With DFT (r2SCAN), we obtain for Fe6LaSn6 [P6/mmm] a slope of ln(magnetic moment) vs. ln(volume) of 0.68 and a bulk modulus under hydrostatic loading of 93.4 GPa. Calculations on Ba3HfO9Ru2 [P63/mmc] with DFT (r2SCAN) yield a slope of ln(magnetic moment) vs. ln(volume) of 0.42 and a bulk modulus under hydrostatic loading of 146 GPa. Calculations on Ga2N2Ti3V [P3m1] with DFT (r2SCAN) yield a slope of ln(magnetic moment) vs. ln(volume) of 3.79 and a bulk modulus under hydrostatic loading of 170 GPa. With DFT (r2SCAN), we obtain for AgNi8Y3 [R3m] a slope of ln(magnetic moment) vs. ln(volume) of 4.86 and a bulk modulus under hydrostatic loading of 134 GPa. Calculations on ZnMnCrS4 [Imma] with DFT (r2SCAN) yield a slope of ln(magnetic moment) vs. ln(volume) of 0.43 and a bulk modulus under hydrostatic loading of 89.2 GPa. Calculations on Al3CoRh2 [P4/mmm] with DFT (r2SCAN) yield a slope of ln(magnetic moment) vs. ln(volume) of 2.54 and a bulk modulus under hydrostatic loading of 203 GPa. Calculations on AgRhAsO6 [P-31c] with DFT (r2SCAN) yield a slope of ln(magnetic moment) vs. ln(volume) of 2.87 and a bulk modulus under hydrostatic loading of 97.2 GPa. With DFT (r2SCAN), we obtain for O12Pr5Ru2 [C2/m] (remark: 4f moments left out) a slope of ln(magnetic moment) vs. ln(volume) of 0.11 and a bulk modulus under hydrostatic loading of 151 GPa. Calculations on Cr5IrV6 [Immm] with DFT (r2SCAN) yield a slope of ln(magnetic moment) vs. ln(volume) of 4.54. With DFT (r2SCAN), we obtain for MnW4 [I4/m] a slope of ln(magnetic moment) vs. ln(volume) of 2.30 and a bulk modulus under hydrostatic loading of 250 GPa. With DFT (r2SCAN), we obtain for La2CoIr3Ge4 [P-4m2] a slope of ln(magnetic moment) vs. ln(volume) of 1.99 and a bulk modulus under hydrostatic loading of 146 GPa. With DFT (r2SCAN), we obtain for Co6Ge2P [P-62m] a slope of ln(magnetic moment) vs. ln(volume) of 0.82. With DFT (r2SCAN), we obtain for FeGa2Ir4Mn [P4/mmm] a slope of ln(magnetic moment) vs. ln(volume) of 0.20 and a bulk modulus under hydrostatic loading of 247 GPa. With DFT (r2SCAN), we obtain for NiTi2V [P4/mmm] a slope of ln(magnetic moment) vs. ln(volume) of 3.19 and a bulk modulus under hydrostatic loading of 138 GPa. With DFT (r2SCAN), we obtain for Fe6ZnAl [Amm2] a slope of ln(magnetic moment) vs. ln(volume) of 0.60. Calculations on B2Mg2MnRh5 [P4/mbm] with DFT (r2SCAN) yield a slope of ln(magnetic moment) vs. ln(volume) of 0.60 and a bulk modulus under hydrostatic loading of 179 GPa. Calculations on Ru3Ta2Ti [P4/mmm] with DFT (r2SCAN) yield a slope of ln(magnetic moment) vs. ln(volume) of 18.7 and a bulk modulus under hydrostatic loading of 250 GPa. With r²SCAN+rVV10, we obtain for La3P2 [P-3m1] a slope of ln(magnetic moment) vs. ln(volume) of -1.83 and a bulk modulus under hydrostatic loading of 44.5 GPa. Calculations on Sc2ZnAl3 [P63/mmc] with DFT (r2SCAN) yield a slope of ln(magnetic moment) vs. ln(volume) of 3.94 and a bulk modulus under hydrostatic loading of 92.2 GPa. Calculations on BCa2N2 [I4/mmm] with DFT (r2SCAN) yield a slope of ln(magnetic moment) vs. ln(volume) of 0.81 and a bulk modulus under hydrostatic loading of 61.0 GPa. With DFT (r2SCAN), we obtain for Fe2Ni7Y3 [R-3m] a slope of ln(magnetic moment) vs. ln(volume) of 0.90 and a bulk modulus under hydrostatic loading of 131 GPa. With DFT (r2SCAN), we obtain for Co2GeLaN [Cmcm] a slope of ln(magnetic moment) vs. ln(volume) of 1.68 and a bulk modulus under hydrostatic loading of 127 GPa. Calculations on Cu4FeSe4 [I-42m] with DFT (r2SCAN) yield a slope of ln(magnetic moment) vs. ln(volume) of 0.10 and a bulk modulus under hydrostatic loading of 70.5 GPa. Calculations on Ca6In2O [Fm-3m] with DFT (r2SCAN) yield a slope of ln(magnetic moment) vs. ln(volume) of 0.72 and a bulk modulus under hydrostatic loading of 36.8 GPa. With r²SCAN+U, we obtain for Mn4O7 [P-1] a slope of ln(magnetic moment) vs. ln(volume) of 0.29 and a bulk modulus under hydrostatic loading of 173 GPa. Calculations on CoMgRhZr [F-43m] with DFT (r2SCAN) yield a slope of ln(magnetic moment) vs. ln(volume) of 2.37 and a bulk modulus under hydrostatic loading of 130 GPa. With DFT (r2SCAN), we obtain for Fe2Pt9W [P4/mmm] a slope of ln(magnetic moment) vs. ln(volume) of 0.29 and a bulk modulus under hydrostatic loading of 257 GPa. Calculations on Cr2Zr [I41/amd] with DFT (r2SCAN) yield a slope of ln(magnetic moment) vs. ln(volume) of 1.87 and a bulk modulus under hydrostatic loading of 83.9 GPa. In experiments on Cr2Zr (C15, Fd-3m), the bulk modulus is 162 GPa. With DFT (r2SCAN), we obtain for B6CrSc2 [Pbam] a slope of ln(magnetic moment) vs. ln(volume) of 2.02 and a bulk modulus under hydrostatic loading of 207 GPa. With DFT (r2SCAN), we obtain for N2Sc3 [R-3m] a slope of ln(magnetic moment) vs. ln(volume) of 0.19 and a bulk modulus under hydrostatic loading of 120 GPa. Calculations on In2Sc3Y3 [Pmmm] with DFT (r2SCAN) yield a slope of ln(magnetic moment) vs. ln(volume) of 0.47 and a bulk modulus under hydrostatic loading of 55.1 GPa. Calculations on Ni2VZn [Fm-3m] with DFT (r2SCAN) yield a slope of ln(magnetic moment) vs. ln(volume) of 2.40 and a bulk modulus under hydrostatic loading of 192 GPa.